RhBO$_3$ in R$\bar{3}$c, temperature: 600 K / r2SCAN / third-order force as a percentage of the second-order force for classical thermal displacements 17 / 100 × τ$_{4ph}$⁻¹/τ$_{total}$⁻¹ for heat-carrying modes 7 / tunnelling contribution as a percentage of thermal conductivity 2
Pt$_7$Ni$_3$B (0001) in P3m1 / r2SCAN / H$_2$O adsorption energy (r2SCAN) -0.27 eV / NH$_3$ adsorption energy (r2SCAN) -0.57 eV / r2SCAN adsorption energy difference (H$_2$O minus NH$_3$) 0.30 eV
PuAgI$_4$ in P2/m / r2SCAN+rVV10 / hole effective mass along the b axis 0.60 m₀ / hole mass 21° off the ab-plane normal 2.0 m₀ / hole effective mass at 21° from the a axis 3.0 m₀
PdBiSbO$_6$ in P312 / r2SCAN / zz component of the Bi electric-field-gradient tensor in its principal axis system -12.8 ×10²¹ V/m² / η$_Q$(Bi) 0.00 / magnitude of C$_Q$(Bi) 130 MHz / position of the highest-frequency peak in the bismuth NQR spectrum 21.7 MHz / zz component of the Sb electric-field-gradient tensor in its principal axis system 5.87 ×10²¹ V/m² / η$_Q$(Sb) 0.00
Pt$_6$MnGe in P4/mmm / r2SCAN / worst-axis ρ$_{0λ}$ 16.7 ×10⁻¹⁶ Ω m²
Mg$_3$CaO$_4$ in Cmmm, temperature: 300 K / r2SCAN / phonon frequency below which 50% of the heat is carried for a grain size of 100 nm 176 1/cm / phonon frequency below which 90% of the heat is carried for a grain size of 100 nm 382 1/cm
Zn$_5$Ag$_7$La in Imm2 / r2SCAN / zz component of the La electric-field-gradient tensor in its principal axis system 2.70 ×10²¹ V/m² / η$_Q$(La) 0.54 / magnitude of C$_Q$(La) 13.4 MHz / position of the highest-frequency peak in the lanthanum NQR spectrum 2.79 MHz
Al$_4$Sc$_3$YO$_{12}$ in Pm / r2SCAN+D3(BJ)-ATM (remark: doubtful) / m$_e$* 3.54 m₀
NbTa$_2$Ti$_3$C$_6$ in C2/m / r2SCAN / Fermi-level density of states 0.29 per eV per atom
antifluorite Li2Te in Fm-3m, -1% biaxial strain in the (001) plane / r2SCAN+D3(BJ) / total (electronic + ionic) dielectric constant 8
monolayer BiOCl on In(001) / r2SCAN+rVV10 / work of adhesion W$_{adh}$ for rigid separation 0.260 J/m^2 / interface distance d 3.31 angstrom / WF of the contact 4.03 eV / E$_{vac}$(with sheet) − E$_{vac}$(without sheet) 0.339 eV
Rb3Na2IrO6 in C2/m / r2SCAN / 5d-projected local density of states at the Fermi level per eV per iridium atom 2.08 / 2p-projected local density of states at the Fermi level per eV per oxygen atom 0.65
RhZn$_2$O$_4$ in P4$_1$22 / r2SCAN / Drude plasma frequency 0.39 eV / root mean square (RMS) electron velocity on the Fermi surface 0.69 ×10⁵ m/s / ρ$_0$ × λ 250 ×10⁻¹⁶ Ω m² / lowest free-carrier plasma energy 0.35 eV / Drude plasma energy (maximum over directions) 0.40 eV / best-axis ρλ 230 ×10⁻¹⁶ Ω m²
amorphous Si$_{0.73}$B$_{0.27}$O$_x$ / r2SCAN with HSE06's shift (remark: a learned potential made the glass) / computed optical gap E$_{opt}$ from Tauc extrapolation 8.101 eV / refractive index n at λ = 633 nm 1.458
TiMo in Imma / r2SCAN / mean net atomic charge of Ti from Bader analysis 1.05 e / mean net atomic charge of Mo from Bader analysis -1.05 e
Bi$_8$Ag$_3$Sr$_4$ in P$\bar{4}$m2 / r2SCAN+rVV10 / 4d-projected local density of states at the Fermi level per eV per strontium atom 0.41 / 4d-projected local density of states at the Fermi level per eV per silver atom 0.097 / 6s-projected local density of states at the Fermi level per eV per bismuth atom 0.021 / 6p-projected local density of states at the Fermi level per eV per bismuth atom 0.77
Sn$_2$ZrO$_6$ in Pnnm, temperature: 300 / r2SCAN / c-axis κ$_{lat}$ at 300 K from first-principles Boltzmann transport (r²SCAN) 37.63 W m-1 K-1
Ti4IrZn in P4/mmm / r2SCAN / 3d-projected local density of states at the Fermi level per eV per titanium atom 0.64 / 5d-projected local density of states at the Fermi level per eV per iridium atom 0.21 / 3d-projected local density of states at the Fermi level per eV per zinc atom 0.015
Sn$_2$BaTl$_2$S$_4$ in C2/m / r2SCAN+rVV10 / n-type DOS effective mass 1.6 m₀ / 300 K effective density of conduction-band states N$_C$ 5e+19 cm⁻³ / energy offset of the second conduction band from the first 0.31 eV / hole effective mass m$_p$* 0.23 m₀ / DOS effective mass m*$_{DOS}$ (holes) 0.43 m₀ / effective density of states in the valence band at 300 K 7.1e+18 cm⁻³
Mo$_5$Nb$_2$Ta in I4/mmm / r2SCAN / reflectance at 450 nm 59 % / reflectance at 550 nm 55 % / reflectance at 633 nm 58 % / reflectance at 650 nm 59 %
Mo(110)/SrNb$_2$O$_6$(010) interface / r2SCAN+rVV10 (remark: this method failed a lab check: work of separation) / work of separation per unit area 1.68 J/m^2
InPdRhMn in I$\bar{4}$m2 / r2SCAN / manganese 3d occupation number per atom 5.4 / band center ε_3d − E$_F$ of occupied Mn states -3.34 eV / rhodium 4d occupation number per atom 8.5 / band center ε_4d − E$_F$ of occupied Rh states -2.38 eV / palladium 4d occupation number per atom 9.3 / band center ε_4d − E$_F$ of occupied Pd states -3.54 eV
GaZnCaSr in F$\bar{4}$3m / HSEsol / lowest zone-center optical phonon frequency (negative if imaginary) 68.10 1/cm
Sr$_5$As$_3$Cl in P6$_3$/mcm / r2SCAN+rVV10 / bulk modulus K 43 GPa